Simulation summary

Q: What does r2SCAN meta-GGA give for Pt3Rh2Ru4 [C2/m, No. 12]?
A: The energy above hull is 24 meV/atom, the cohesive energy is 5.91 eV/atom, the states at Fermi level is 0.97 per eV per atom, the unenhanced Sommerfeld coefficient is 20.61 mJ/(mol K²), the density is 15.6 g/cm³ and the formation energy with spin-orbit coupling is -0.010 eV/atom.

Q: What does r2SCAN meta-GGA give for In2Zn2Ag3 [P-1, No. 2]?
A: The energy above hull is 92 meV/atom, the cohesive energy is 2.30 eV/atom, the states at Fermi level is 0.24 per eV per atom, the unenhanced Sommerfeld coefficient is 4.06 mJ/(mol K²) and the density is 8.64 g/cm³.